Simulation summary

Task: estimate the DFT-r2SCAN result for InHfCo2 (space group P4/mmm).
Answer: interband ε2 (3 eV) 15 and interband ε2 (5 eV) 13

Task: estimate the DFT-r2SCAN result for CaNiCu2Ga4 (space group R-3m).
Answer: interband ε2 (0.5 eV) 35, interband ε2 (0.75 eV) 26, interband ε2 (1 eV) 31, interband ε2 (1.25 eV) 24, interband ε2 (1.5 eV) 15 and interband ε2 (2 eV) 11

Q: What does DFT-r2SCAN give for Zn3Pt2Y (space group P6/mmm)?
A: The interband ε2 (3 eV) is 6.6 and the interband ε2 (5 eV) is 9.1.

Task: estimate the DFT-r2SCAN result for Ti3AsN2 (space group P63/mmc).
Answer: interband ε2 (3 eV) 6.6 and interband ε2 (5 eV) 7.2

Q: What does DFT-r2SCAN give for ErAgSn (space group P-62m)?
A: The interband ε2 (3 eV) is 19 and the interband ε2 (5 eV) is 7.2.

Q: What does DFT-r2SCAN give for AgIrZrSc (space group F-43m)?
A: The interband ε2 (3 eV) is 8.3 and the interband ε2 (5 eV) is 10.

Q: What does DFT-r2SCAN give for Y2HfInN (space group P4/mmm)?
A: The interband ε2 (3 eV) is 12 and the interband ε2 (5 eV) is 7.4.

Q: What does DFT-r2SCAN give for Ga2AuZr2 (space group C2/m)?
A: The interband ε2 (3 eV) is 13 and the interband ε2 (5 eV) is 11.

Task: estimate the r²SCAN+rVV10 result for SrSbAs (space group Cm).
Answer: interband ε2 (0.5 eV) 9.5, interband ε2 (0.75 eV) 11, interband ε2 (1 eV) 9.7, interband ε2 (1.25 eV) 8.6, interband ε2 (1.5 eV) 11 and interband ε2 (2 eV) 11

Task: estimate the DFT-r2SCAN result for ZnPt5P (space group P4/mmm).
Answer: interband ε2 (0.5 eV) 33, interband ε2 (0.75 eV) 24, interband ε2 (1 eV) 28, interband ε2 (1.25 eV) 44, interband ε2 (1.5 eV) 42 and interband ε2 (2 eV) 32

Task: estimate the DFT-r2SCAN result for Ca2AgGe2Si (space group Fmmm).
Answer: interband ε2 (3 eV) 14 and interband ε2 (5 eV) 7.1

Task: estimate the DFT-r2SCAN result for Zn4Ag3Cu2 (space group C2/m).
Answer: interband ε2 (0.5 eV) 102, interband ε2 (0.75 eV) 75, interband ε2 (1 eV) 27, interband ε2 (1.25 eV) 13, interband ε2 (1.5 eV) 7.8 and interband ε2 (2 eV) 4.7

Q: What does DFT-r2SCAN give for Pt2Ba3 (space group P-3m1)?
A: The interband ε2 (0.5 eV) is 30, the interband ε2 (0.75 eV) is 26, the interband ε2 (1 eV) is 15, the interband ε2 (1.25 eV) is 14, the interband ε2 (1.5 eV) is 7.7 and the interband ε2 (2 eV) is 4.4.

Task: estimate the DFT-r2SCAN result for CaPd4In3 (space group P4/mmm).
Answer: interband ε2 (0.5 eV) 38, interband ε2 (0.75 eV) 20, interband ε2 (1 eV) 8.6, interband ε2 (1.25 eV) 5.7, interband ε2 (1.5 eV) 4.7 and interband ε2 (2 eV) 10

Q: What does DFT-r2SCAN give for PdRuY2 (space group Fm-3m)?
A: The interband ε2 (3 eV) is 10 and the interband ε2 (5 eV) is 8.4.

Q: What does DFT-r2SCAN give for Zr2Sb (space group C2/m)?
A: The interband ε2 (0.5 eV) is 54, the interband ε2 (0.75 eV) is 32, the interband ε2 (1 eV) is 27, the interband ε2 (1.25 eV) is 23, the interband ε2 (1.5 eV) is 20 and the interband ε2 (2 eV) is 20.